{"compound": "Ba2ZrPbO6", "space_group": "P4/mmm, #123", "method": "GGA-PBEsol", "conventional cell volume [Å³]": 152.7, "number of formula units Z": 1}